Computed values

We ran MVS on Au₃TaTe₄ (space group P4̄3m, #215) and found that its electron band mass is 1.27 mₑ.
We ran DFT (r2SCAN) on VRh (space group Cmmm, #65) (-0.75% axial strain in the [010] direction) and found that its cell length a is 5.758 angstrom, its b-axis length is 6.652 angstrom, its unit-cell parameter c is 2.798 angstrom, its calculated density is 9.534 g/cm3, its avg. NN distance r_NN is 2.485 angstrom and its smallest first-neighbour distance of vanadium is 2.341 angstrom.
We ran hybrid DFT (HSE06) on Ba₄Zn (space group I4/m, #87) and found that its wavenumber of the lowest-lying optical phonon at the Brillouin zone centre (negative if imaginary) is 41.25 1/cm.
We ran DFT (r2SCAN) on CoNi (space group P3̄m1, #164) and found that its interband imaginary permittivity ε″ at 3 eV is 13 and its interband imaginary permittivity ε″ at 5 eV is 4.4.
We ran r²SCAN+rVV10 on Cu₂HgSiTe₃Se (space group Cm, #8) and found that its ΔH_f is -0.17 eV/atom.
We ran hybrid DFT (HSE06) on Sr₃Pt (space group P6₃22, #182) and found that its ΔH_f is -0.56 eV/atom.
When Ba₆TeS₄ (space group Cmcm, #63) is calculated with r²SCAN+rVV10 (remark: without LO-TO splitting), the ω_max(Γ) is 219 1/cm.
When C₄H₁₄Cl₂N₂S₂Te (space group P1̄, #2) is calculated with r²SCAN+rVV10, the average partial charge on carbon by Bader partitioning is 0.10 e, the average partial charge on hydrogen by Bader partitioning is 0.25 e, the average partial charge on nitrogen by Bader partitioning is -1.15 e, the average partial charge on tellurium by Bader partitioning is 0.61 e, the average partial charge on sulfur by Bader partitioning is -0.32 e and the average partial charge on chlorine by Bader partitioning is -0.77 e.
When N substituting for B in Sc₂Rh₅ZnB₂ (space group P4/mbm, #127) (1 of 8 replaced) is calculated with SOGGA11 (remark: doubtful: it includes the strain energy of another functional's geometry), the substitution energy E_sub is 2.62 eV.
When Cr₂Ti₄O₁₁ (space group P1̄, #2) is calculated with r²SCAN+U, the elastic modulus c24 is 21.8 GPa, the elastic modulus c25 is 13.5 GPa, the elastic modulus c26 is 3.3 GPa, the elastic modulus c34 is 14.2 GPa, the elastic modulus c35 is 2.0 GPa and the elastic modulus c36 is 17.9 GPa.
When Cu(001)/ZrC(001) is calculated with r²SCAN+rVV10, the work of separation W_sep is 2.50 J/m2, the interfacial work of adhesion (bounded above by 2γ of the metal) is 2.50 J/m2, the θ_c is 76 deg and the equilibrium interfacial distance d_0 is 2.24 angstrom.
When Sc₈CP₃Se₄ (space group R3̄m, #166) is calculated with DFT (r2SCAN), the Drude plasma frequency is 3.71 eV, the root mean square (RMS) electron velocity on the Fermi surface is 5.37 ×10⁵ m/s, the ρ_0 × λ is 19.8 ×10⁻¹⁶ Ω m², the minimum plasma energy ħω_p is 3.02 eV, the maximum plasma energy ħω_p is 4.01 eV and the product of bulk resistivity and mean free path (ρ_0λ) along the optimal axis is 17.1 ×10⁻¹⁶ Ω m².
We ran PBEsol+DMFT at 600 K with a fixed double counting, paramagnetic on Fe2TiAl (space group Fm-3m) and found that its DMFT-calculated electronic gap of the paramagnet is 0.0 eV, its DMFT mass enhancement is 1.54, its Sommerfeld constant per formula unit calculated within DMFT is 20.9 mJ/(mol K²), its maximum DMFT instantaneous local moment √⟨m_z²⟩ is 1.75 μB and its long-time μ_loc (DMFT) is 0.46 μB.
We ran DFT (r2SCAN) on MnPtGe (space group Pnma, #62) and found that its Pt–Ge nearest-neighbor distance is 2.47 angstrom and its Mn–Pt nearest-neighbor distance is 2.76 angstrom.
When Ti₂N₂F (space group I4/mmm, #139) is calculated with r²SCAN, for the best-conducting or the mean polarisation (remark: above a zero of ε1 at 1.83 eV that is too damped to count), the lowest plasmon energy (best-conducting or mean polarization) is 12.17 eV.
When Na₂SrMg(PO₄)₂ (space group C2/c, #15) is calculated with DFT (r2SCAN), the P-site V_zz is -1.92 ×10²¹ V/m² and the EFG asymmetry (P) is 0.42.